| Formula | Space group | System | Functional | Remark | Result | measured |
|---|---|---|---|---|---|---|
| CoFeTa₂ | Amm2, no. 38 | - | r2SCAN+SOC | - | local orbital moment on Co for spin quantisation along the a axis 0.038 μ_B | - |
| film of tetragonal ZrO₂ (001) on rhombohedral SrCeN₂ (101̄4) | - | - | r2SCAN+rVV10 with HSE06 band edges | - | band offset VBM(ZrO₂) − VBM(SrCeN₂) -2.61 eV; band offset CBM(ZrO₂) − CBM(SrCeN₂) 1.11 eV | - |
| anti-ThCr2Si2-type La₂BiO₂ (103) on top of cubic InSb (110) | - | - | r2SCAN+rVV10 | this method failed a lab check: work of separation | work of separation W_sep 0.56 J m⁻² | - |
| Sn₁₂Ni₄La | Im3̄, no. 204 | - | r2SCAN meta-GGA | - | total DOS at the Fermi energy calculated with SOC 0.39 per eV per atom | - |
| PtNbTa | Fmm2, no. 42 | - | r2SCAN meta-GGA | - | total DOS at the Fermi energy calculated with SOC 0.78 per eV per atom; cohesive energy including spin-orbit coupling 6.80 eV atom⁻¹ | - |
| ZnScTe | R-3m | - | r2SCAN+rVV10 | - | reflectance trough wavelength 550 nm; dip reflectivity R_dip 33 % | - |
| SnNiBa | Pnma, no. 62 | - | r2SCAN meta-GGA | - | bare plasma frequency ωpl 2.25 eV; vF,rms 2.80 ×10⁵ m/s; ρ0λ product 29.1 ×10⁻¹⁶ Ω m²; plasma frequency along the direction where it is lowest 1.40 eV; largest principal value of ωp 2.72 eV; resistivity–mean free path product along the best axis 21.0 ×10⁻¹⁶ Ω m² | - |
| NpAgSbS₄ | Imma, no. 74 | - | HSE06 hybrid DFT | - | calculated min. direct gap 1.26 eV | - |
| GaRu₂Sc₃ | P4/mmm, no. 123 | - | r2SCAN meta-GGA | - | reflectance trough wavelength 400 nm; dip reflectivity R_dip 43 % | - |
| AgInSeS | Cc | In vacancy, in the growth that favours it most | r2SCAN+rVV10 with HSE06 band edges | further charges may be stable | E_f(q = -3, EF = E_VBM) 5.17 eV | - |
| Si | - | pair made of oxygen in an interstitial position and phosphorus at a substitutional site | HSE06 hybrid DFT | - | complex binding energy for (P_Si–Oᵢ)• from P_Si• + Oᵢ× (positive if bound) 0.23 eV | - |
| ZrSc₈N₆ | R3̄, no. 148 | - | r2SCAN meta-GGA | - | shear modulus μ 78.0 GPa; E-modulus 196 GPa; Poisson's ratio 0.26; density 4.16 g/cm³; bulk modulus of elasticity 132 GPa; A^U 1.5 | - |
| BiIn₃Mg | P1̄, no. 2 | - | r2SCAN+rVV10 | - | maximum ρλ over the transport axes 21.1 ×10⁻¹⁶ Ω m² | - |
| thorianite (ThO₂) | - | - | vdW-DF2 | - | bulk modulus 171 GPa | bulk modulus = 196 GPa (fluorite, 298 K) |
| Co₈MnSc₃ | R3m, no. 160 | - | r2SCAN meta-GGA | - | first-neighbor distance r(Co–Co) 2.38 angstrom; Sc–Co nearest-neighbor distance 2.75 angstrom; Mn–Co nearest-neighbor distance 2.80 angstrom | - |
| Zn₂Sc₂Ge₃ | C2/m, no. 12 | - | r2SCAN meta-GGA | - | germanium 4p occupation number per atom 3.5; centre of gravity of the occupied Ge 4p states with respect to the Fermi energy -2.55 eV | - |
| Fe₂Cu₂₀O₁₃ | C2, no. 5 | - | r2SCAN+U | - | largest local moment 3.64 μ_B; magnetic polarization J 0.00 T; magnetic energy difference ΔE = E_other − EFM (lowest-energy other order) -222 meV per magnetic atom | - |
| SrC₂O₂N₂ | Cc, no. 9 | - | r2SCAN meta-GGA | - | volume per atom 12.2 Å^3/atom | - |
| Ca3AlO | Pm-3m | - | vdW-DF-C09 | - | lowest Γ-point phonon frequency excluding acoustic modes (imaginary reported as negative) 148.0 cm⁻¹ | - |
| ScRbS₂ | R3̄m, no. 166 | (112̄0)-oriented surface, d_slab = 9.5 Å | r2SCAN+D3(BJ)-ATM | - | calculated lowest direct band-gap energy E_dir 1.974 eV | - |
| Zn3WN4 | I-42m | - | r2SCAN+SOC | - | VB spin splitting 49 meV; energy separation of the spin-split conduction bands 12 meV; conduction-band spin-splitting coefficient α 0.31 eV Å | - |
| Ni₄CoY₂Si₃ | P4̄m2, no. 115 | under 4 GPa pressure | PBEsol+DMFT | - | long-time d-shell moment in the paramagnet (maximum over sites) 1.001 μ_B; largest instantaneous d-shell magnetic moment 1.638 μ_B; quasiparticle mass renormalisation 1.978 | - |
| LaAuS2 | R-3m | (10-10) surface, 7.7 Å film | HSE06 hybrid DFT | doubtful: two programs disagree under PBEsol | minimum nearest-neighbour distance 2.261 angstrom | - |
| Mg₂Ti₅ | C2/m, no. 12 | - | r2SCAN meta-GGA | - | density 3.768 g/cm³; average nearest-neighbour interatomic distance 2.877 angstrom; lattice constant a 9.583 angstrom; b-axis lattice constant 4.092 angstrom; unit cell dimension c 6.543 angstrom; interaxial angle β in the conventional cell 98.41 degrees | - |
| C₁₂H₂₃BrO₃ | P1̄, no. 2 | - | r2SCAN+rVV10 shifted to the HSE06 gap | - | refractive index extrapolated to infinite wavelength 1.60; optical dielectric constant 2.55; 589 nm refractive index 1.61; birefringence in the long-wavelength limit 0.066; 589 nm birefringence 0.072; Abbe number 62 | - |
| AlZnAsS | R3m, no. 160 | (101̄0)-plane biaxial strain: +1% | r2SCAN meta-GGA | without LO-TO splitting | highest-frequency Γ mode without LO–TO splitting 400 cm⁻¹ | - |
| ordered HgS₀.₂Se₀.₈ | R3m, no. 160 | - | PET-OMat-S (machine-learned potential) | - | elastic stiffness constant C44 13.05 GPa; VRH Poisson's ratio 0.341; polycrystalline P-wave velocity 2.888 km s⁻¹; speed of sound (shear waves, polycrystal) 1.420 km s⁻¹; Debye temperature from elastic constants 152.8 K | - |
| BaCa3Mg8N8 | P-3m1 | - | r2SCAN meta-GGA | - | volume per atom 13.8 Å^3/atom | - |
| Sr2Ca2As2O | I4/mmm | - | r2SCAN meta-GGA | - | shear modulus μ 43 GPa; E-modulus 103 GPa | - |
| TlBS2 | R-3m | at 300 K | r2SCAN meta-GGA | - | lattice contribution to the thermal conductivity along a within one grain of size 100 nm 1.1 W m⁻¹ K⁻¹; κL ∥ b (within one 100 nm grain) 1.1 W m⁻¹ K⁻¹; κL along c in a single 100 nm grain 0.27 W m⁻¹ K⁻¹ | - |
| HfAg₂TeO₆ | Fm3̄m, no. 225 | - | r2SCAN meta-GGA | - | Te–O nearest-neighbor distance 1.91 angstrom; Hf–O nearest-neighbor distance 2.06 angstrom; Ag–O nearest-neighbor distance 2.81 angstrom | - |
| MgSr₄Si₂N₆ | Fddd, no. 70 | conduction-band electrons | HSE06+SOC | - | Seebeck coefficient S at T = 300 K and doping concentration 1e+18 cm⁻³ -365 uV/K; Seebeck coefficient S at T = 300 K and doping concentration 1e+19 cm⁻³ -179 uV/K; Seebeck coefficient S at T = 300 K and doping concentration 1e+20 cm⁻³ -53 uV/K; Seebeck coefficient S at T = 300 K and doping concentration 1e+21 cm⁻³ -36 uV/K | - |